Simulation summary

Li<sub>2</sub>PuO<sub>4</sub> (Pnma) was studied in r2SCAN shifted to the HSE06 gap, where its theoretical optical absorption onset relative to E<sub>g</sub> equals 0.34 eV, its photon energy at which the direct absorption coefficient reaches 10 μm⁻¹ equals 2.59 eV, its direct absorption coefficient at 589 nm equals 0.00 per μm and its photovoltaic efficiency limit of a 0.5 μm film from direct optical transitions equals 9.9 %.

Within r2SCAN shifted to the HSE06 gap, Na<sub>2</sub>In<sub>2</sub>TeS<sub>6</sub> (C2/m) is found to have a theoretical optical absorption onset relative to E<sub>g</sub> of 0.48 eV, a photon energy at which the direct absorption coefficient reaches 10 μm⁻¹ of 2.71 eV, a direct absorption coefficient at 589 nm of 0.00 per μm and a photovoltaic efficiency limit of a 0.5 μm film from direct optical transitions of 7.7 %.

K<sub>2</sub>NaGaAs<sub>2</sub> (Ibam) was studied in r2SCAN+rVV10 shifted to the HSE06 gap, where its theoretical optical absorption onset relative to E<sub>g</sub> equals 0.15 eV, its photon energy at which the direct absorption coefficient reaches 10 μm⁻¹ equals 2.25 eV, its direct absorption coefficient at 589 nm equals 3.8 per μm and its photovoltaic efficiency limit of a 0.5 μm film from direct optical transitions equals 24.8 %.

Within r2SCAN+rVV10 shifted to the HSE06 gap, RhI<sub>3</sub> (C2/m) is found to have a theoretical optical absorption onset relative to E<sub>g</sub> of 0.13 eV, a photon energy at which the direct absorption coefficient reaches 10 μm⁻¹ of 2.25 eV, a direct absorption coefficient at 589 nm of 3.3 per μm and a photovoltaic efficiency limit of a 0.5 μm film from direct optical transitions of 20.5 %.